First-principles data

Within DFT-HSE06, triclinic LiBeAsO₃ (space group No. 2) is found to have a volume per atom of 12.5 Å3/atom.
orthorhombic RbTlPbTe₃ (space group No. 63) was studied in r²SCAN+rVV10, where its volume per atom equals 37.4 Å3/atom.